At the r2SCAN+U fit to orders level, silver manganese chloride (AgMnCl3) (Pm-3m) shows a magnon bandwidth by the fit to orders of 22 meV, a Curie-Weiss temperature by the fit to orders of -266 K, a magnon speed by the fit to orders of 9.5 km/s and a mean-field Néel temperature by the fit to orders of 214 K.
At the r2SCAN+U fit to orders level, NiMnO2 (R-3m) shows a magnon bandwidth by the fit to orders of 93 meV, a Curie-Weiss temperature by the fit to orders of -359 K, a magnon speed by the fit to orders of 19.0 km/s and a mean-field Néel temperature by the fit to orders of 381 K.
At the r2SCAN+U fit to orders level, actinium cobalt manganese oxide (Ac2CoMnO6) (C2/m) shows a magnon bandwidth by the fit to orders of 185 meV, a Curie-Weiss temperature by the fit to orders of 478 K and a spin-wave stiffness by the fit to orders of 156 meV Å².
According to r2SCAN+U fit to orders, FeP2O6 (C2/c) has a magnon bandwidth by the fit to orders of 4 meV, a Curie-Weiss temperature by the fit to orders of 5 K, a magnon speed by the fit to orders of 0.5 km/s and a mean-field Néel temperature by the fit to orders of 17 K.
According to r2SCAN+U+rVV10 fit to orders, CsCrCl3 (I4/mcm) has a magnon bandwidth by the fit to orders of 79 meV, a Curie-Weiss temperature by the fit to orders of 294 K and a spin-wave stiffness by the fit to orders of 121 meV Å².
According to r2SCAN+U fit to orders, La2NiCrO6 (P21/c) has a magnon bandwidth by the fit to orders of 68 meV, a Curie-Weiss temperature by the fit to orders of 119 K and a spin-wave stiffness by the fit to orders of 54 meV Å².
At the r2SCAN+U fit to orders level, BaMn2O3 (Immm) shows a magnon bandwidth by the fit to orders of 31 meV, a Curie-Weiss temperature by the fit to orders of -368 K, a magnon speed by the fit to orders of 12.0 km/s and a mean-field Néel temperature by the fit to orders of 277 K.
At the r2SCAN+U fit to orders level, barium iron oxide (BaFe2O4) (Cmc21) shows a magnon bandwidth by the fit to orders of 133 meV, a Curie-Weiss temperature by the fit to orders of -1296 K, a magnon speed by the fit to orders of 37.0 km/s and a mean-field Néel temperature by the fit to orders of 1280 K.
At the r2SCAN+U+rVV10 fit to orders level, V2O3F (Imma) shows a magnon bandwidth by the fit to orders of 262 meV, a Curie-Weiss temperature by the fit to orders of 133 K and a spin-wave stiffness by the fit to orders of 171 meV Å². Measurements on V2O3F (rutile, P42/mnm) find a Curie-Weiss temperature of -70 K.
At the r2SCAN+U fit to orders level, nickel manganese oxide (Ni4MnO5) (I4/m) shows a magnon bandwidth by the fit to orders of 130 meV, a Curie-Weiss temperature by the fit to orders of -220 K, a magnon speed by the fit to orders of 22.8 km/s and a mean-field Néel temperature by the fit to orders of 450 K.